Calculated properties

Y2ZnGa3 (#156) by r²SCAN → average imaginary part of the interband relative permittivity (800–2500 nm) 27
LaNiSn2 (#63) by r²SCAN → average imaginary part of the interband relative permittivity (800–2500 nm) 22
V2Rh3 (Immm) by r²SCAN → average imaginary part of the interband relative permittivity (800–2500 nm) 43
Pd6PtIn2 (#69) by r²SCAN → average imaginary part of the interband relative permittivity (800–2500 nm) 33
SrRhZnSi2 (I-4m2) by r²SCAN → average imaginary part of the interband relative permittivity (800–2500 nm) 25
TaRuRhGa (#119) by r²SCAN → average imaginary part of the interband relative permittivity (800–2500 nm) 9.3
MnPt6In (P4/mmm) by r²SCAN → average imaginary part of the interband relative permittivity (800–2500 nm) 38
BaSrCuTe3 (#63) by r²SCAN+rVV10 → average imaginary part of the interband relative permittivity (800–2500 nm) 9.4
Hf2Pd3Cu2 (#12) by r²SCAN → average imaginary part of the interband relative permittivity (800–2500 nm) 27
Ti4Sn2C (#139) by r²SCAN → average imaginary part of the interband relative permittivity (800–2500 nm) 31
Tm2Ni3Si5 (#72) by r²SCAN → average imaginary part of the interband relative permittivity (800–2500 nm) 36
Zr4PdZn3 (P4/mmm) by r²SCAN → average imaginary part of the interband relative permittivity (800–2500 nm) 39
CaLaIrGe2 (C2/m) by r²SCAN → average imaginary part of the interband relative permittivity (800–2500 nm) 25
ScPt (#62) by r²SCAN → average imaginary part of the interband relative permittivity (800–2500 nm) 37
La2Pd4AgP3 (P-4m2) by r²SCAN → average imaginary part of the interband relative permittivity (800–2500 nm) 22
CaZnGe (P-6m2) by r²SCAN → average imaginary part of the interband relative permittivity (800–2500 nm) 13